Simulation summary

At the r2SCAN level, a monoclinic lithium hexatitanate(110) slab (space group C2/m) (O termination above O and TiO) shows a surface energy per unit area of 0.70 J m⁻².
According to r2SCAN, tetragonal La₂ScAlO₆ (space group I4/m) has a ΔE_f of -3.70 eV per atom.
At the r2SCAN level, monoclinic Y₆As₂TeS₃ (space group C2/m) shows a centre of gravity of the occupied Te 5s states with respect to the Fermi energy of -12.85 eV, an occupation n_5p per Te atom of 4.5, a centre of gravity of the occupied Te 5p states with respect to the Fermi energy of -4.40 eV, an occupation n_3p per S atom of 4.7 and a centre of gravity of the occupied S 3p states with respect to the Fermi energy of -5.45 eV.
At the r2SCAN+rVV10 level, orthorhombic VOCl₃ (space group Pnma) shows an a-axis hole effective mass of 2.2 m_0, a hole eff. mass (b direction) of 2.6 m_0 and a c-axis hole mass m_h,c of 8.7 m_0.